Computed values

Zr3Si5Se2 in I4/mmm by a learned potential, on a structure that the potential relaxed and DFT didn't → volume after relaxation with a machine-learning interatomic potential instead of DFT 17.16 Å^3/atom, energy of formation ΔEf from a machine-learned interatomic potential at the geometry optimized with that potential rather than DFT -0.682 eV atom⁻¹, ΔE_MLIP vs. competing phases (MLIP-relaxed, not DFT-relaxed) 248 meV/atom